First-principles data

Task: estimate the r2SCAN+rVV10 result for Cs2SnBr4Cl2 (space group C2/m).
Answer: electron density-of-states effective mass 0.79 m0, conduction-band effective DOS at 300 K 1.8e+19 per cm³, energy distance from the lowest conduction band to the next 3.46 eV, hole eff. mass 1.9 m0, hole DOS effective mass 7.4 m0 and effective DOS Nv (T = 300 K) 5e+20 per cm³

Task: estimate the DFT-r2SCAN result for GdNpPO (space group Pmc21).
Answer: electron density-of-states effective mass 1.7 m0, conduction-band effective DOS at 300 K 5.5e+19 per cm³, energy offset of the next same-spin conduction band 0.09 eV, hole eff. mass 1.2 m0, hole DOS effective mass 1.4 m0 and effective DOS Nv (T = 300 K) 4.3e+19 per cm³

Task: estimate the DFT-r2SCAN result for AlNb(PO4)2(SO4) (space group Cc).
Answer: electron density-of-states effective mass 5.2 m0, conduction-band effective DOS at 300 K 3e+20 per cm³, energy distance from the lowest conduction band to the next 0.07 eV, hole eff. mass 4.0 m0, hole DOS effective mass 6.4 m0 and effective DOS Nv (T = 300 K) 4.1e+20 per cm³

Q: What does r2SCAN+rVV10 give for Cd3PI2Cl (space group Pm)?
A: The electron density-of-states effective mass is 0.24 m0, the conduction-band effective DOS at 300 K is 2.9e+18 per cm³, the energy distance from the lowest conduction band to the next is 0.89 eV, the hole eff. mass is 0.52 m0, the hole DOS effective mass is 1.2 m0 and the effective DOS Nv (T = 300 K) is 3.2e+19 per cm³.

Q: What does r2SCAN+rVV10 give for RePCl9 (space group P-1)?
A: The electron density-of-states effective mass is 8.1 m0, the conduction-band effective DOS at 300 K is 5.7e+20 per cm³, the energy offset of the next same-spin conduction band is 0.03 eV, the hole eff. mass is 39 m0, the hole DOS effective mass is 10 m0 and the effective DOS Nv (T = 300 K) is 8.3e+20 per cm³.

Q: What does r2SCAN+U give for Fe2V4O13 (iron tetrapolyvanadate) (space group P21/c)?
A: The electron density-of-states effective mass is 9.2 m0, the conduction-band effective DOS at 300 K is 7e+20 per cm³, the energy offset of the next same-spin conduction band is 0.00 eV, the hole eff. mass is 6.6 m0, the hole DOS effective mass is 6.1 m0 and the effective DOS Nv (T = 300 K) is 3.7e+20 per cm³.

Q: What does DFT-r2SCAN give for Bi(SO4)F (space group Pnma)?
A: The electron density-of-states effective mass is 4.5 m0, the conduction-band effective DOS at 300 K is 2.4e+20 per cm³, the energy distance from the lowest conduction band to the next is 0.00 eV, the hole eff. mass is 0.90 m0, the hole DOS effective mass is 1.7 m0 and the effective DOS Nv (T = 300 K) is 5.4e+19 per cm³.

Task: estimate the r2SCAN+U result for Y2NiAlO6 (space group P21/c).
Answer: electron density-of-states effective mass 4.6 m0, conduction-band effective DOS at 300 K 2.5e+20 per cm³, energy offset of the next same-spin conduction band 0.00 eV, E_CBM(opposite spin) − E_CBM 1.65 eV, hole eff. mass 3.5 m0 and hole DOS effective mass 3.4 m0

Task: estimate the r2SCAN+rVV10 result for C12H12CrO6 (space group R3c).
Answer: electron density-of-states effective mass 17 m0, conduction-band effective DOS at 300 K 1.7e+21 per cm³, energy distance from the lowest conduction band to the next 0.00 eV, hole DOS effective mass 25 m0, effective DOS Nv (T = 300 K) 3.1e+21 per cm³ and energy separation ΔE to the next valence band 0.00 eV

Q: What does r2SCAN+rVV10 give for C16H17N (space group P21)?
A: The electron density-of-states effective mass is 2.3 m0, the conduction-band effective DOS at 300 K is 9e+19 per cm³, the energy distance from the lowest conduction band to the next is 0.19 eV, the hole eff. mass is 7.4 m0, the hole DOS effective mass is 9.0 m0 and the effective DOS Nv (T = 300 K) is 6.7e+20 per cm³.

Task: estimate the r2SCAN+rVV10 result for ordered SrTe0.25Se0.75 (space group P2/c).
Answer: electron density-of-states effective mass 0.91 m0, conduction-band effective DOS at 300 K 2.2e+19 per cm³, energy distance from the lowest conduction band to the next 0.00 eV, hole eff. mass 0.82 m0, hole DOS effective mass 0.91 m0 and effective DOS Nv (T = 300 K) 2.2e+19 per cm³

Task: estimate the r2SCAN+rVV10 result for Rb2SnI2Cl2 (space group I4/mmm).
Answer: electron density-of-states effective mass 0.74 m0, conduction-band effective DOS at 300 K 1.6e+19 per cm³, energy distance from the lowest conduction band to the next 0.00 eV, hole eff. mass 0.24 m0, hole DOS effective mass 0.79 m0 and effective DOS Nv (T = 300 K) 1.8e+19 per cm³

Q: What does DFT-r2SCAN give for YTiTaO6 (yttrium titanium tantalum oxide) (space group P-31c)?
A: The electron density-of-states effective mass is 8.9 m0, the conduction-band effective DOS at 300 K is 6.7e+20 per cm³, the energy distance from the lowest conduction band to the next is 0.00 eV, the hole eff. mass is 2.7 m0, the hole DOS effective mass is 8.0 m0 and the effective DOS Nv (T = 300 K) is 5.7e+20 per cm³.

Task: estimate the DFT-r2SCAN result for Ca2Ag5F12 (space group P-1).
Answer: electron density-of-states effective mass 11 m0, conduction-band effective DOS at 300 K 9.3e+20 per cm³, energy offset of the next same-spin conduction band 0.00 eV, E_CBM(opposite spin) − E_CBM 0.01 eV, hole eff. mass 8.4 m0 and hole DOS effective mass 5.6 m0

Task: estimate the DFT-r2SCAN result for AgCuAlF6 (space group P-31c).
Answer: electron density-of-states effective mass 20 m0, conduction-band effective DOS at 300 K 2.3e+21 per cm³, energy offset of the next same-spin conduction band 2.28 eV, hole eff. mass 8.0 m0, hole DOS effective mass 7.1 m0 and effective DOS Nv (T = 300 K) 4.8e+20 per cm³

Task: estimate the r2SCAN+rVV10 result for LaAuS2 (space group C2/m).
Answer: electron density-of-states effective mass 0.64 m0, conduction-band effective DOS at 300 K 1.3e+19 per cm³, energy distance from the lowest conduction band to the next 1.44 eV, hole eff. mass 1.1 m0, hole DOS effective mass 2.0 m0 and effective DOS Nv (T = 300 K) 7.2e+19 per cm³

Q: What does DFT-r2SCAN give for stannite CZGeS (space group I-42m)?
A: The electron density-of-states effective mass is 0.19 m0, the conduction-band effective DOS at 300 K is 2e+18 per cm³, the energy distance from the lowest conduction band to the next is 1.29 eV, the hole eff. mass is 0.78 m0, the hole DOS effective mass is 1.5 m0 and the effective DOS Nv (T = 300 K) is 4.8e+19 per cm³.

Task: estimate the DFT-r2SCAN result for Li2AgCuS2 (space group Ibam).
Answer: electron density-of-states effective mass 0.50 m0, conduction-band effective DOS at 300 K 8.9e+18 per cm³, energy distance from the lowest conduction band to the next 0.43 eV, hole eff. mass 1.0 m0, hole DOS effective mass 1.6 m0 and effective DOS Nv (T = 300 K) 5.3e+19 per cm³

Q: What does DFT-r2SCAN give for HgPtTeO6 (space group P-31c)?
A: The electron density-of-states effective mass is 0.31 m0, the conduction-band effective DOS at 300 K is 4.3e+18 per cm³, the energy distance from the lowest conduction band to the next is 1.94 eV, the hole eff. mass is 3.4 m0, the hole DOS effective mass is 9.9 m0 and the effective DOS Nv (T = 300 K) is 7.8e+20 per cm³.

Task: estimate the r2SCAN+U+rVV10 result for BaCrSn2Cl8 (space group P-1).
Answer: electron density-of-states effective mass 7.6 m0, conduction-band effective DOS at 300 K 5.2e+20 per cm³, energy offset of the next same-spin conduction band 1.30 eV, hole eff. mass 31 m0, hole DOS effective mass 13 m0 and effective DOS Nv (T = 300 K) 1.1e+21 per cm³

Q: What does DFT-r2SCAN give for SrYBO4 (space group P21/m)?
A: The electron density-of-states effective mass is 1.9 m0, the conduction-band effective DOS at 300 K is 6.7e+19 per cm³, the energy distance from the lowest conduction band to the next is 1.25 eV, the hole eff. mass is 2.3 m0, the hole DOS effective mass is 5.0 m0 and the effective DOS Nv (T = 300 K) is 2.8e+20 per cm³.

Q: What does DFT-r2SCAN give for Li8NbO6 (space group P-1)?
A: The electron density-of-states effective mass is 14 m0, the conduction-band effective DOS at 300 K is 1.2e+21 per cm³, the energy offset of the next same-spin conduction band is 0.13 eV, the hole eff. mass is 6.6 m0, the hole DOS effective mass is 6.5 m0 and the effective DOS Nv (T = 300 K) is 4.2e+20 per cm³.

Q: What does DFT-r2SCAN give for ordered Ba1.5Ca0.5SnO3 (space group P-3m1)?
A: The electron density-of-states effective mass is 1.0 m0, the conduction-band effective DOS at 300 K is 2.7e+19 per cm³, the energy distance from the lowest conduction band to the next is 1.96 eV, the hole eff. mass is 0.91 m0, the hole DOS effective mass is 0.93 m0 and the effective DOS Nv (T = 300 K) is 2.2e+19 per cm³.

Q: What does r2SCAN+rVV10 give for Sr2AgCl6 (space group P21/c)?
A: The electron density-of-states effective mass is 5.4 m0, the conduction-band effective DOS at 300 K is 3.2e+20 per cm³, the energy offset of the next same-spin conduction band is 0.00 eV, the E_CBM(opposite spin) − E_CBM is 4.48 eV, the hole eff. mass is 5.5 m0 and the hole DOS effective mass is 7.0 m0.

Q: What does DFT-r2SCAN give for FrRbAu2 (space group Amm2)?
A: The electron density-of-states effective mass is 0.55 m0, the conduction-band effective DOS at 300 K is 1e+19 per cm³, the energy distance from the lowest conduction band to the next is 1.50 eV, the hole eff. mass is 0.39 m0, the hole DOS effective mass is 0.67 m0 and the effective DOS Nv (T = 300 K) is 1.4e+19 per cm³.

Task: estimate the r2SCAN+rVV10 result for NaAlTe2 (space group I-42d).
Answer: electron density-of-states effective mass 0.28 m0, conduction-band effective DOS at 300 K 3.7e+18 per cm³, energy distance from the lowest conduction band to the next 0.06 eV, hole eff. mass 0.62 m0, hole DOS effective mass 0.63 m0 and effective DOS Nv (T = 300 K) 1.2e+19 per cm³

Task: estimate the r2SCAN+U+rVV10 result for V(SO4)2 (space group C2/m).
Answer: electron density-of-states effective mass 7.5 m0, conduction-band effective DOS at 300 K 5.2e+20 per cm³, energy offset of the next same-spin conduction band 0.60 eV, E_CBM(opposite spin) − E_CBM 0.98 eV, hole eff. mass 22 m0 and hole DOS effective mass 20 m0

Q: What does r2SCAN+rVV10 give for RhPCl2 (space group P3m1)?
A: The electron density-of-states effective mass is 1.1 m0, the conduction-band effective DOS at 300 K is 2.7e+19 per cm³, the energy distance from the lowest conduction band to the next is 0.92 eV, the hole eff. mass is 2.3 m0, the hole DOS effective mass is 7.5 m0 and the effective DOS Nv (T = 300 K) is 5.1e+20 per cm³.

Task: estimate the DFT-r2SCAN result for perovskite SrHfS3 (space group Pnma).
Answer: electron density-of-states effective mass 1.0 m0, conduction-band effective DOS at 300 K 2.6e+19 per cm³, energy distance from the lowest conduction band to the next 0.00 eV, hole eff. mass 0.68 m0, hole DOS effective mass 0.81 m0 and effective DOS Nv (T = 300 K) 1.8e+19 per cm³

Task: estimate the r2SCAN+rVV10 result for RbTlOsCl6 (space group C2).
Answer: electron density-of-states effective mass 12 m0, conduction-band effective DOS at 300 K 1.1e+21 per cm³, energy offset of the next same-spin conduction band 0.00 eV, hole DOS effective mass 14 m0, effective DOS Nv (T = 300 K) 1.3e+21 per cm³ and VB1–VB2 splitting in the spin channel of the VBM 0.03 eV

Q: What does r2SCAN+rVV10 give for C16H20Cl2NiO10 (space group P-1)?
A: The electron density-of-states effective mass is 6.5 m0, the conduction-band effective DOS at 300 K is 4.2e+20 per cm³, the energy offset of the next same-spin conduction band is 0.07 eV, the E_CBM(opposite spin) − E_CBM is 0.15 eV, the hole eff. mass is 5.3 m0 and the hole DOS effective mass is 5.6 m0.

Task: estimate the r2SCAN+rVV10 result for RbTlCl2F2 (space group Cmcm).
Answer: electron density-of-states effective mass 0.64 m0, conduction-band effective DOS at 300 K 1.3e+19 per cm³, energy distance from the lowest conduction band to the next 0.89 eV, hole eff. mass 2.3 m0, hole DOS effective mass 4.7 m0 and effective DOS Nv (T = 300 K) 2.5e+20 per cm³